Simulation summary

[PBEsol+DMFT] C11b NbSi2 (I4/mmm), +4.5% shear strain between [100] and [001]: electronic specific heat coefficient Cel/T = 2.301 mJ/(mol K²); vs lab value: unstrained NbSi2 (P6222): Sommerfeld coefficient 3.45 mJ/(mol K²) (low-temperature specific heat)
[PBEsol+DMFT] LaRuN2 (P3121), on the lattice of LaFeN2: electronic specific heat coefficient Cel/T = 8.524 mJ/(mol K²)
[r2SCAN+rVV10] amorphous Hf0.54Zr0.2Y0.15Si0.11O1.065N0.573 (remark: a learned potential made the glass): vibrational entropy S_vib at 300 K = 2.36 k_B per atom, E_ZPE = 70.9 meV/atom
[PBEsol+DMFT] Ni8SnAs2 (P-1): electronic specific heat coefficient Cel/T = 21.01 mJ/(mol K²)
[r2SCAN] PdCoSrGe2 (No. 119): E above hull = 26 meV/atom, cohesion energy = 4.21 eV per atom, density of states at the Fermi energy = 0.36 per eV per atom, bare electronic specific heat coefficient γ = 4.30 mJ/(mol K²), ρ = 6.97 g/cc
[r2SCAN] shandite-type Tl2Rh3S2: E above hull = 0.0 meV/atom, cohesion energy = 4.18 eV per atom, density of states at the Fermi energy = 0.58 per eV per atom, bare electronic specific heat coefficient γ = 9.52 mJ/(mol K²), ρ = 9.87 g/cc, formation energy per atom including spin-orbit coupling = -0.403 eV per atom
[r2SCAN] Au2NiSc3 (No. 123): E above hull = 17 meV/atom, cohesion energy = 4.64 eV per atom, density of states at the Fermi energy = 0.66 per eV per atom, bare electronic specific heat coefficient γ = 9.30 mJ/(mol K²), ρ = 8.97 g/cc, formation energy per atom including spin-orbit coupling = -0.737 eV per atom
[r2SCAN+rVV10] AmScCsSe5 (No. 63): E above hull = 44 meV/atom, cohesion energy = 4.15 eV per atom, density of states at the Fermi energy = 0.33 per eV per atom, bare electronic specific heat coefficient γ = 6.24 mJ/(mol K²), ρ = 5.91 g/cc, formation energy per atom including spin-orbit coupling = -1.524 eV per atom
[PBEsol] MoSi2C3 (No. 119): min. optical phonon freq. at Γ (imag. as negative) = 159.9 1/cm, linear CTE α_avg (300 K) = 0.661 10⁻⁶/K, thermodynamic Grüneisen parameter γth at 300 K = 0.175, CP(T = 300 K) = 99.84 J/(mol K), standard entropy at 298.15 K = 92.28 J/(mol K)
[r2SCAN] In9Ni4Sm11 (No. 65): density of states at the Fermi energy = 0.54 per eV per atom, bare electronic specific heat coefficient γ = 30.5 mJ/(mol K²), ρ = 8.17 g/cc
[PBEsol+DMFT] NiCr3P4 (No. 9): electronic specific heat coefficient Cel/T = 26.304 mJ/(mol K²)
[r2SCAN] Fe3AlC (R-3m): E above hull = 114 meV/atom, cohesion energy = 5.07 eV per atom, density of states at the Fermi energy = 0.64 per eV per atom, bare electronic specific heat coefficient γ = 7.55 mJ/(mol K²), ρ = 6.18 g/cc
[PBEsol, harmonic, at constant volume] Pt2Zr4N (No. 227), element: Pt: PBEsol harmonic phonon heat capacity CV at 298 K = 159.6 J/(mol K)
[r2SCAN] gunningite (ZnSO4·H2O): isochoric heat capacity CV at T = 50 K = 22.5 J/(mol K), isochoric heat capacity CV at T = 100 K = 56.7 J/(mol K), isochoric heat capacity CV at T = 200 K = 99.9 J/(mol K), isochoric heat capacity CV at T = 298 K = 127.8 J/(mol K), isochoric heat capacity CV at T = 600 K = 173.7 J/(mol K), isochoric heat capacity CV at T = 1000 K = 196.2 J/(mol K); vs lab value: heat capacity 145.1 J/(mol K) for ZnSO4(H2O) (298 K)
[r2SCAN] Al9Au4La11 (No. 65): E above hull = 69 meV/atom, cohesion energy = 4.28 eV per atom, density of states at the Fermi energy = 0.56 per eV per atom, bare electronic specific heat coefficient γ = 31.7 mJ/(mol K²), ρ = 6.66 g/cc, formation energy per atom including spin-orbit coupling = -0.573 eV per atom
[r2SCAN+rVV10] amorphous Si50Al40Ge10 oxide (remark: a learned potential made the glass): vibrational entropy S_vib at 300 K = 1.76 k_B per atom, E_ZPE = 96.8 meV/atom
[r2SCAN] RuTa2Sc (No. 71): E above hull = 87 meV/atom, cohesion energy = 6.83 eV per atom, density of states at the Fermi energy = 0.70 per eV per atom, bare electronic specific heat coefficient γ = 6.56 mJ/(mol K²), ρ = 12.12 g/cc, formation energy per atom including spin-orbit coupling = -0.275 eV per atom
[r2SCAN] Zn8Au2Cu3 (No. 65): E above hull = 80 meV/atom, cohesion energy = 2.41 eV per atom, density of states at the Fermi energy = 0.29 per eV per atom, bare electronic specific heat coefficient γ = 8.8 mJ/(mol K²), ρ = 9.09 g/cc, formation energy per atom including spin-orbit coupling = -0.084 eV per atom
[r2SCAN] Ag8Ba3 (No. 71): E above hull = 22 meV/atom, cohesion energy = 2.86 eV per atom, density of states at the Fermi energy = 0.39 per eV per atom, bare electronic specific heat coefficient γ = 10.0 mJ/(mol K²), ρ = 6.94 g/cc
[PBEsol+DMFT] RhLaSi2 (No. 11), (100)-oriented surface, 8.8 Å thin film: electronic specific heat coefficient Cel/T = 5.416 mJ/(mol K²)
[r2SCAN] AgAl with 3 of 10 Ag atoms replaced by Cu (remark: it fails the test of stability): relative volume of formation = -0.383 %, heat of formation (ΔH_form) = -0.00958 eV/atom, reaction energy for formation from competing phases = 0.079 eV/atom
[PET-MAD, harmonic, at constant volume, on a structure that the potential relaxed and DFT didn't] NiZrSnO6 (P321): harmonic vibrational heat capacity at T = 298 K using a machine-learning force field (MLFF) = 164.7 J/(mol K)
[r2SCAN] Cu14MgSi (No. 38): E above hull = 61 meV/atom, cohesion energy = 3.80 eV per atom, density of states at the Fermi energy = 0.31 per eV per atom, bare electronic specific heat coefficient γ = 11.8 mJ/(mol K²), ρ = 8.25 g/cc
[r2SCAN] Y7La3 (No. 12): E above hull = 59 meV/atom, cohesion energy = 4.00 eV per atom, density of states at the Fermi energy = 1.15 per eV per atom, bare electronic specific heat coefficient γ = 27.0 mJ/(mol K²), ρ = 4.99 g/cc